compound & space group & theory & rms displacement along one axis at 0 K (Cd) [Å] & rms displacement along one axis at 0 K (Se) [Å] & rms displacement along one axis at 0 K (S) [Å] \\
\hline
trigonal Cd$_2$SeS & P3m1 & r²SCAN+rVV10 & 0.048 & 0.046 & 0.054 \\